DFT results

At the DD-RSH-CAM with spin-orbit coupling level, orthorhombic K3SbS4 shows a calculated excess of the least direct gap over the band gap by DD-RSH-CAM of 0.00 eV.